Simulation summary

We ran OFR2 on a neutral missing Cd atom (site 4 of 4) in Cd4SnS3Te2 in #8 (30-atom cell, from the pure elements) (remark: doubtful: it includes the strain energy of another functional's geometry) and found that its formation energy is 0.76 eV.
We ran HSE06 on Lu(CH3ON)2(HCO2)3 in #5 and found that its calculated band gap Eg is 6.38 eV.